{"formula": "ZnO (11-20) [P6_3mc]/Bi2Al4O9 (010) [Pbam] stack", "xc": "r²SCAN+rVV10", "ideal work of separation [J/m^2]": 0.662, "minimum interfacial distance [Å]": 2.00, "interfacial dipole shift [eV]": 0.718}
{"formula": "Ti5Al2C3 (0001) [R-3m]/CaNb2O6 (010) [Pbcn] stack", "xc": "r²SCAN+rVV10", "remark": "this method failed a lab check: work of separation", "ideal work of separation [J/m^2]": 2.94}
{"formula": "SrTiN2 (001) [P4/nmm]/SiGe (110) [F-43m] stack", "xc": "r²SCAN+rVV10", "ideal work of separation [J/m^2]": 0.61, "minimum interfacial distance [Å]": 3.19, "interfacial dipole shift [eV]": -2.35}
{"formula": "Ag2F (10-10) [P-3m1]/ScS (100) [Fm-3m] stack", "xc": "r²SCAN+rVV10", "ideal work of separation [J/m^2]": 1.95, "minimum interfacial distance [Å]": 1.90, "ΔΦ (Ag2F relative to ScS) [eV]": 2.30}
{"formula": "Cu3TaSe4 (110) [P-43m]/CdZnTe2 (100) [P-4m2] [zincblende (110)] stack", "xc": "r²SCAN+rVV10", "ideal work of separation [J/m^2]": 0.52, "minimum interfacial distance [Å]": 2.47, "interfacial dipole shift [eV]": 0.73}
{"formula": "W (110)/spinel-structured ZnGa2O4 (001) stack", "xc": "r²SCAN+rVV10", "remark": "this method failed a lab check: a work of adhesion's change between two substrates", "ideal work of separation [J/m^2]": 1.59, "adhesion work (no more than twice the surface energy of the metal) [J/m^2]": 1.59, "equilibrium contact angle [°]": 126}
{"formula": "Co(0001) on AlN(11−20) (wurtzite structure)", "xc": "r²SCAN+rVV10", "remark": "this method failed its lab check", "ideal work of separation [J/m^2]": 2.18, "adhesion work (no more than twice the surface energy of the metal) [J/m^2]": 2.18, "equilibrium contact angle [°]": 98}
{"formula": "P4/nmm LaOF(100) on F-43m InP(110)", "xc": "r²SCAN+rVV10", "ideal work of separation [J/m^2]": 1.26, "minimum interfacial distance [Å]": 2.16, "interfacial dipole shift [eV]": -2.38}
{"formula": "Au (111)/delafossite-structured PtCoO2 (11−20) stack", "xc": "r²SCAN+rVV10", "ideal work of separation [J/m^2]": 1.76, "adhesion work (no more than twice the surface energy of the metal) [J/m^2]": 1.76, "equilibrium contact angle [°]": 64, "interlayer distance at the interface [Å]": 2.21}
{"formula": "Ba4Ta2O9 (10-12) [P6_3/m]/TiO2 (110) [P4_2/mnm] stack", "xc": "r²SCAN+rVV10", "ideal work of separation [J/m^2]": 0.965, "minimum interfacial distance [Å]": 1.84, "interfacial dipole shift [eV]": -1.89}
{"formula": "GaAs (110) [F-43m]/TlSbTe2 (10-14) [R-3m] stack, fit 3", "xc": "r²SCAN+rVV10", "ideal work of separation [J/m^2]": 0.400, "minimum interfacial distance [Å]": 2.64, "interfacial dipole shift [eV]": 0.662}
{"formula": "PtSe2 (0001) [P-3m1]/AlGaAs2 (112) [P-4m2] [zincblende (110)] stack", "xc": "r²SCAN+rVV10", "remark": "this method failed a lab check: work of separation", "ideal work of separation [J/m^2]": 0.27}
{"formula": "R-3m Ba3As2O8(0001) on P-3m1 CaMg2As2(0001)", "xc": "r²SCAN+rVV10", "ideal work of separation [J/m^2]": 0.55, "minimum interfacial distance [Å]": 2.08, "interfacial dipole shift [eV]": -2.13}
{"formula": "YSi2 (101) [I4_1/amd]/BiOF (001) [P4/nmm] stack", "xc": "r²SCAN+rVV10", "remark": "this method failed a lab check: work of separation", "ideal work of separation [J/m^2]": 1.76}
{"formula": "Fm-3m Co2FeSi(110) on P4/mbm Nb3Si2(110)", "xc": "r²SCAN+rVV10", "ideal work of separation [J/m^2]": 4.06, "minimum interfacial distance [Å]": 2.25, "ΔΦ (Co2FeSi relative to Nb3Si2) [eV]": 0.328}
{"formula": "TlCl (110) [Pm-3m]/La2SiO5 (010) [P2_1/c] stack", "xc": "r²SCAN+rVV10", "ideal work of separation [J/m^2]": 0.794, "minimum interfacial distance [Å]": 2.42, "interfacial dipole shift [eV]": 0.296}
{"formula": "ZrS2 (0001) [P-3m1]/Cs2SnCl6 (111) [Fm-3m] stack", "xc": "r²SCAN+rVV10", "ideal work of separation [J/m^2]": 0.258, "minimum interfacial distance [Å]": 3.68, "interfacial dipole shift [eV]": 0.224}
{"formula": "Ta5N6 (0001) [P6_3/mcm]/PbSb2O6 (11-20) [P-31m] stack, fit 3", "xc": "r²SCAN+rVV10", "remark": "this method failed a lab check: work of separation", "ideal work of separation [J/m^2]": 3.88}
{"formula": "Ca3AsN (110) [Pnma]/GaGeTe (0001) [R-3m] stack", "xc": "r²SCAN+rVV10", "ideal work of separation [J/m^2]": 0.395, "minimum interfacial distance [Å]": 3.25, "interfacial dipole shift [eV]": -1.39}
{"formula": "Al (111)/N-terminated ε-Fe2N-structured Ta2N (−12−11) stack", "xc": "r²SCAN+rVV10", "remark": "this method failed its lab check", "ideal work of separation [J/m^2]": 2.56, "adhesion work (no more than twice the surface energy of the metal) [J/m^2]": 2.06, "equilibrium contact angle [°]": 0}
{"formula": "R-3 CaSnO3(01-12) on Fm-3m SrO(100)", "xc": "r²SCAN+rVV10", "ideal work of separation [J/m^2]": 0.90, "minimum interfacial distance [Å]": 2.08, "interfacial dipole shift [eV]": 1.19}
{"formula": "MnPt (101) [P4/mmm]/Ru (0001) [P6_3/mmc] stack", "xc": "r²SCAN+rVV10", "ideal work of separation [J/m^2]": 4.66, "minimum interfacial distance [Å]": 2.71, "ΔΦ (MnPt relative to Ru) [eV]": -0.0528}
{"formula": "TaN (10-11) [P-62m]/KO (111) [Cmce] stack", "xc": "r²SCAN+rVV10", "remark": "this method failed a lab check: work of separation", "ideal work of separation [J/m^2]": 0.65}
{"formula": "TaN (10-11) [P-62m]/ZrSe3 (001) [P2_1/m] stack", "xc": "r²SCAN+rVV10", "remark": "this method failed a lab check: work of separation", "ideal work of separation [J/m^2]": 1.20}